## AgIrS2 [R-3m]
vdW-DF3-opt1 results
volume of the unit cell (hexagonal axes, Z = 3): 205.6 Å³

## cubic O<sub>3</sub>RuSr [No. 221]
DFT (LDA) results
unit cell volume (Z = 1): 58.09 Å³
volume per atom: 11.62 Å³

## NNaSn [No. 186]
optB86b-vdW results
conventional cell volume: 106.4 Å³
number of atoms in the cell: 6
volume per atom: 17.73 Å³

## TiVCoAl [F-43m]
DFT-r2SCAN results
unit-cell volume (Z = 4): 216.8 Å³

## BiCoS<sub>3</sub> [No. 99]
rev-vdW-DF2 results
unit-cell volume: 99.00 Å³
number of atoms in the cell: 5

## SrP [P-6m2]
DFT-PBEsol results
volume of the conventional unit cell: 110.8 Å³
number of formula units Z: 2

## antiperovskite ClLi<sub>3</sub>O
DFT-r2SCAN results
conventional cell volume: 57.05 Å³
number of formula units Z: 1

## PdSiTi [No. 129]
DFT-r2SCAN results
volume of the unit cell: 90.26 Å³
number of formula units Z: 2